Simulation summary

We ran r²SCAN+rVV10 on cubic CsSnCl3 and found that its unit cell volume is 168.3 Å³, its number of atoms in the cell is 5 and its volume per atom is 33.66 Å³.
We ran DFT-HSE06 on BaPbMgF6 (Cmcm, No. 63) and found that its unit cell volume is 520.4 Å³ and its number of formula units Z is 4.
When Pb2AsNbO6 (Pmm2) is calculated with DFT-r2SCAN, the unit cell volume (10 atoms) is 148.8 Å³.
When InGaAs2 (P3m1, No. 156) is calculated with DFT-r2SCAN, the unit cell volume is 102.5 Å³ and the number of formula units Z is 1.
When BeO (F-43m) is calculated with r²SCAN0, the unit cell volume (Z = 4) is 53.93 Å³.
We ran DFT-r2SCAN on MgTiTa (P4/nmm) and found that its unit cell volume (6 atoms) is 115.3 Å³.
We ran DFT-PBEsol on SrAl2ZrO6 (R32, No. 155) and found that its unit cell volume (hexagonal axes, 30 atoms) is 305.6 Å³ and its volume per atom is 10.19 Å³.
We ran DFT-r2SCAN on MgNiO2 (P-6m2) and found that its unit cell volume (Z = 1) is 43.18 Å³ and its volume per atom is 10.79 Å³.